First-principles data

1. TlPb4LaSe6 [I4_1/amd, tetragonal], temperature: 600, bands: hse06, carriers: holes, doping: 19: AMSET without the carriers' screening of phonons (r²SCAN's bands fitted to HSE06's, with spin-orbit coupling) AMSET thermopower at 600 K for 10¹⁹ cm⁻³ hole doping 229 μV/K, maximum p-type power factor at 600 K from AMSET 8.0 μW/(cm K²), AMSET best-axis power factor S²σ at optimal hole doping at 600 K 11.9 μW/(cm K²), AMSET peak σS² along the most favorable axis divided by σS² along the least favorable axis at equal p-type doping and 600 K 187.2, maximum p-type thermoelectric figure of merit at 600 K (assumed κ_L) 0.23
2. LaPtGe2 [Immm, orthorhombic]: r²SCAN number of electrons in occupied 4s states per Ge atom 1.4, occupied Ge 4s band center relative to the Fermi level -8.76 eV, number of electrons in occupied 4p states per Ge atom 2.7, occupied Ge 4p band center relative to the Fermi level -3.22 eV